First-principles data

| compound | space group | theory | conventional cell volume [Å³] | number of atoms in the cell | volume per atom [Å³] |
|---|---|---|---|---|---|
| Mg3ZnO4 | Cmmm | PBEsol | 151.0 | 16 | 9.436 |